## Sr2PtCuSb2 (space group P-6m2)
r2SCAN+rVV10 results
unit-cell volume: 158.2 Å³
number of formula units Z: 1

## MgZnO2 (space group C2/m)
MACE-MPA-0+D3(BJ) (machine-learned potential) results
unit-cell volume: 154.3 Å³
number of formula units Z: 4